{"formula": "α-AgGaO₂", "case": "under biaxial strain of -3% in the (0001) plane", "measured": "unstrained AgGaO2 (α, delafossite, R-3m): band gap = 2.38 eV", "xc": "HSE06", "calculated band gap Eg [eV]": 2.02}
{"formula": "LuGeTe", "sg": "P4/nmm", "case": "keeping the ScGeTe lattice", "xc": "r²SCAN", "calculated band gap Eg [eV]": 0.00}
{"formula": "VZrS₂Se₂", "sg": "P3̄m1", "case": "pressurized to 3 GPa", "xc": "HSE06", "calculated band gap Eg [eV]": 0.00}
{"formula": "C₂₄H₃₁KN₄O₁₆", "sg": "P1̄", "xc": "HSE06", "calculated band gap Eg [eV]": 3.25}